formula, symmetry, method, minimum interatomic distance [Å]
YSc2N3, P21/m, HSE, 2.208
CuY₆Se₃S₂, #12, r²SCAN, 2.737
InHg₂CuSe₄, #8, r²SCAN, 2.420
Mo₃Zr₂Si₄, #14, r²SCAN, 2.464